Simulation summary

Formula, Space group, System, Method, Remark, Result
delafossite PdCoO2, "R-3m, rhombohedral", under uniaxial strain of -0.75% in the [1-100] direction, DFT (LDA), -, electronic density of states near the Fermi level (within about 0.2 eV) 0.168 states/eV per atom; mean carrier speed at the Fermi energy 5.121 10⁵ m/s
trigonal C1 Cr1 Mo1 N1, "P-3m1, trigonal", "(11-20) surface, 5.5 Å slab", DFT (r2SCAN), doubtful, electronic density of states near the Fermi level (within about 0.2 eV) 0.459 states/eV per atom; electron spin polarization in an energy window around E_F 18.80 %
A15 V3Sn, "Pm-3n, cubic", "-1.5% strain along the [110] axis, no transverse cell relaxation", r²SCAN+rVV10, -, electronic density of states near the Fermi level (within about 0.2 eV) 1.386 states/eV per atom; strain energy per atom 2.547 meV per atom; longitudinal stress in uniaxial tension (+) or compression (−) -3.453 GPa
trigonal Mg1 Sc1 Ti1, "P3m1, trigonal", -, DFT (PBEsol), -, electronic density of states near the Fermi level (within about 0.2 eV) 1.072 states/eV per atom; mean carrier speed at the Fermi energy 1.615 10⁵ m/s; modulus of rigidity (Hill average) 32.74 GPa; VRH Young's modulus 83.51 GPa; stiffness matrix element C11 113.4 GPa; stiffness matrix element C12 51.57 GPa